First-principles data

Hf3Te (P4/nmm, #129) by r2SCAN meta-GGA → unit cell volume 196.1 Å³, number of atoms in the cell 8
HfRb2Br6 (Fm-3m, #225) by r2SCAN meta-GGA → unit cell volume 1237 Å³, number of formula units Z 4
MnCaNa2Br6 (R3, #146) by r2SCAN+U+rVV10 → unit cell volume (hexagonal axes) 855.3 Å³, number of formula units Z 3
CaLiRbBr4 (P21/m, #11) by r2SCAN+rVV10 → unit cell volume (14 atoms) 425.6 Å³
stannite ZnCu2SiTe4 (I-42m, #121) by r2SCAN meta-GGA → unit cell volume (Z = 2) 425.4 Å³
Ta2Ni12AlGa (I4/mmm) by PET-OMat-S (machine-learned potential) → unit cell volume 377.5 Å³, number of formula units Z 2
CuSr2 (Fm-3m, #225) by rev-vdW-DF2 → unit cell volume 432.0 Å³, number of atoms in the cell 12, volume per atom 36.00 Å³
PdNiSi2 (P21, #4) by PET-OMat-S (machine-learned potential) → unit cell volume (8 atoms) 104.1 Å³
BiIn6Sb2Se3 (C2/m, #12) by BEEF-vdW → unit cell volume 693.1 Å³, number of formula units Z 2
Ti3AlO8 (P2/m, #10) by r2SCAN+U → unit cell volume (12 atoms) 121.9 Å³
SnPb2S2Se (Cm, #8) by DFT (PBE) → unit cell volume 328.7 Å³, number of atoms in the cell 12, volume per atom 27.39 Å³
In2Sc2Ni (Fmmm) by r2SCAN meta-GGA (remark: doubtful: the k-mesh, or the interpolation on it, may be too coarse) → unit cell volume 406.3 Å³, number of atoms in the cell 20, volume per atom 20.31 Å³
Al4P2AsSb (P-4m2) by GFN1-xTB (tight binding) → unit cell volume 177.5 Å³, number of formula units Z 1
K3In3SnBr8 (R-3m) by r2SCAN+rVV10 → unit cell volume (hexagonal axes, Z = 3) 1678 Å³
Be3Zn2Te5 (C2, #5) by r2SCAN meta-GGA → unit cell volume (20 atoms) 497.0 Å³
InGa3SbAs3 (Amm2) by DFT (PBEsol) → unit cell volume 407.1 Å³, number of formula units Z 2, volume per atom 25.44 Å³
V2MnC2 (Pbam, #55) by DFT (PBE) → unit cell volume (Z = 2) 88.30 Å³
PtF4 (Fdd2, #43) by MACE-MPA-0 (machine-learned potential) → unit cell volume 564.0 Å³, number of formula units Z 8
Rh4TaSc3 (Im-3m, #229) by r2SCAN meta-GGA → unit cell volume 261.8 Å³, number of formula units Z 2
AlInPAs (Pmn21, #31) by DFT (PBEsol) → unit cell volume (8 atoms) 191.3 Å³
RbO3I (R3m) by DFT (PBEsol) → unit cell volume (hexagonal axes, 15 atoms) 268.6 Å³, volume per atom 17.90 Å³
Rh4Co2Nb3B6 (P1, #1) by r2SCAN meta-GGA → unit cell volume 160.2 Å³, number of formula units Z 1
rock-salt VO (Fm-3m) by PBEsol+U → unit cell volume (Z = 4) 71.58 Å³
EuCl3 (P63/m, #176) by r2SCAN meta-GGA → unit cell volume (Z = 2) 202.0 Å³, volume per atom 25.25 Å³